First-principles data

derived from HSE06, and from the study of self-trapping (r2SCAN+rVV10, with the carrier's self-interaction removed), with any spin-orbit correction run on Na3Zn4InF12 in R3 finished: computed bandgap with any SOC correction, minus the depth of the hole polaron level = 1.54 eV